DFT results

ZrPtS3Te (space group P3m1) was studied in rVV10, where its volume per atom equals 23 Å³ per atom.
A (001) slab of Rb2UO2Cl4·2H2O (space group #2) (OH termination above ClH, from the bulk band edges) was studied in DFT-r2SCAN, where its E_vac − E_VBM equals 7.7 eV.
RaCe2Mn2O7 (space group #139) was studied in DFT-HSE06, where its computed spin-resolved band gap (one channel) equals 4.36 eV.
Within r2SCAN+rVV10 with HSE06 band edges, a substitutional Sb impurity at the Sn site (Sb_Sn) in Cu2CdSnTe4 (space group #121) is found to have a ZPL for capture of a valence-band hole (initial charge state 0) of 0.36 eV, a lattice reorganization energy λ (h⁺ capture, initial q = 0) of 0.07 eV, an E_em (radiative h⁺ capture, initial charge 0) of 0.29 eV and an emission FWHM at 300 K for hole capture in charge state 0 of 0.14 eV.
Within r2SCAN+rVV10 shifted to the HSE06 gap, Ba5In4Te4Se7 (space group Imm2) is found to have an index of refraction for a-polarized light (589 nm) of 3.02, an index of refraction along b at a wavelength of 589 nm of 2.88 and a RI at 589 nm (along c) of 2.73.
Within DFT-PBEsol, ordered Rb2Zn0.5Cd0.5Si0.5Sn0.5 (space group #8) is found to have a computed minimum vertical band gap of 0.409 eV.
Within DFT-r2SCAN, PdAgZn4 (space group #65) is found to have a density of states at the Fermi energy of 0.23 per eV per atom.
AgAuSnO2 (space group #15) was studied in DFT (LDA) (remark: doubtful: it includes the strain energy of another functional's geometry), where its ΔH_f equals -0.7 eV/atom.
Within DFT-r2SCAN, a self-trapped hole polaron in α-CdP2 (remark: no self-trapped carrier was found) is found to have a polaron stabilization energy of 0.00 eV.
Pd2Cu2Ag2Au (space group #12) was studied in DFT-r2SCAN, where its optical reflectivity R at 450 nm equals 54 %, its optical reflectivity R at 550 nm equals 59 %, its optical reflectivity R at 633 nm equals 63 % and its optical reflectivity R at 650 nm equals 64 %.
Within MACE-MPA-0 (machine-learned potential), FeCo6Ga3 (space group P21/m) (+1.5% uniaxial strain along [100]) is found to have a volume per atom of 12 Å³ per atom.
Within r2SCAN+rVV10, chalcopyrite AgGaSe2 (space group #122) is found to have a net spin moment of 0.0 μ_B/atom.